Simulation summary

tetragonal EuZn2Ge2 (europium zinc germanide) (P4/nmm, tetragonal) by DFT-r2SCAN => electric field gradient V_zz at Eu 3.73 ×10²¹ V/m², europium electric field gradient (EFG) asymmetry parameter 0.00, Eu quadrupolar coupling constant C_Q (absolute value) 81.5 MHz, max. NQR freq. (Eu) 24.5 MHz
tetragonal ScTi2GaC (scandium titanium gallium carbide) (P4/mmm, tetragonal) by DFT-r2SCAN => electric field gradient V_zz at Sc -9.22 ×10²¹ V/m², scandium electric field gradient (EFG) asymmetry parameter 0.00, Sc quadrupolar coupling constant C_Q (absolute value) 49.0 MHz, max. NQR freq. (Sc) 10.5 MHz, electric field gradient V_zz at Ti -14.1 ×10²¹ V/m², titanium electric field gradient (EFG) asymmetry parameter 0.17
tetragonal intermetallic La2RhPd3Al4 (P-4m2, tetragonal) by DFT-r2SCAN => electric field gradient V_zz at La 2.74 ×10²¹ V/m², lanthanum electric field gradient (EFG) asymmetry parameter 0.47, La quadrupolar coupling constant C_Q (absolute value) 13.6 MHz, max. NQR freq. (La) 2.86 MHz, electric field gradient V_zz at Rh 3.53 ×10²¹ V/m², rhodium electric field gradient (EFG) asymmetry parameter 0.00
orthorhombic LaZn2AsN (Cmcm, orthorhombic) by DFT-r2SCAN => electric field gradient V_zz at N 3.89 ×10²¹ V/m², nitrogen electric field gradient (EFG) asymmetry parameter 0.00, N quadrupolar coupling constant C_Q (absolute value) 1.92 MHz, max. NQR freq. (N) 1.44 MHz
monoclinic KLiMn(CO3)(PO4) (P2_1, monoclinic) by r²SCAN+U => electric field gradient V_zz at C 2.99 ×10²¹ V/m², carbon electric field gradient (EFG) asymmetry parameter 0.39, electric field gradient V_zz at P -1.98 ×10²¹ V/m², phosphorus electric field gradient (EFG) asymmetry parameter 0.30
tetragonal intermetallic TiMnRu2 (P4/mmm, tetragonal) by DFT-r2SCAN => electric field gradient V_zz at Ti 0.04 ×10²¹ V/m², electric field gradient V_zz at Mn -0.71 ×10²¹ V/m², manganese electric field gradient (EFG) asymmetry parameter 0.07, Mn quadrupolar coupling constant C_Q (absolute value) 5.67 MHz, max. NQR freq. (Mn) 1.70 MHz, electric field gradient V_zz at Ru 1.32 ×10²¹ V/m²
C18H22MgO14 (P-1) by r²SCAN+rVV10 => electric field gradient V_zz at Mg -0.78 ×10²¹ V/m², magnesium electric field gradient (EFG) asymmetry parameter 0.65, Mg quadrupolar coupling constant C_Q (absolute value) 3.76 MHz, max. NQR freq. (Mg) 1.05 MHz
Mo2Ga3Al4 (C2/m) by DFT-r2SCAN => electric field gradient V_zz at Mo -11.4 ×10²¹ V/m², molybdenum electric field gradient (EFG) asymmetry parameter 0.41, Mo quadrupolar coupling constant C_Q (absolute value) 6.06 MHz, max. NQR freq. (Mo) 1.76 MHz
hexagonal LaHfB4 (lanthanum hafnium boride) (P6/mmm, hexagonal) by DFT-r2SCAN => electric field gradient V_zz at La -25.9 ×10²¹ V/m², lanthanum electric field gradient (EFG) asymmetry parameter 0.00, La quadrupolar coupling constant C_Q (absolute value) 129 MHz, max. NQR freq. (La) 27.6 MHz, electric field gradient V_zz at Hf 9.84 ×10²¹ V/m², hafnium electric field gradient (EFG) asymmetry parameter 0.00
cubic intermetallic RhPd3 (Pm-3m, cubic) by DFT-r2SCAN => electric field gradient V_zz at Rh 0.00 ×10²¹ V/m², electric field gradient V_zz at Pd -0.95 ×10²¹ V/m², palladium electric field gradient (EFG) asymmetry parameter 0.00, Pd quadrupolar coupling constant C_Q (absolute value) 15.1 MHz, max. NQR freq. (Pd) 4.54 MHz
rhombohedral RbScIn2Br6 (rubidium scandium indium bromide) (R-3, rhombohedral) by r²SCAN+rVV10 => electric field gradient V_zz at Rb 3.95 ×10²¹ V/m², rubidium electric field gradient (EFG) asymmetry parameter 0.00, Rb quadrupolar coupling constant C_Q (absolute value) 12.7 MHz, max. NQR freq. (Rb) 6.37 MHz, electric field gradient V_zz at Sc -0.116 ×10²¹ V/m², scandium electric field gradient (EFG) asymmetry parameter 0.00
CdI (P-3m1) by r²SCAN+rVV10 => electric field gradient V_zz at Cd -14.2 ×10²¹ V/m², cadmium electric field gradient (EFG) asymmetry parameter 0.00, electric field gradient V_zz at I -3.56 ×10²¹ V/m², iodine electric field gradient (EFG) asymmetry parameter 0.00, I quadrupolar coupling constant C_Q (absolute value) 59.3 MHz, max. NQR freq. (I) 17.8 MHz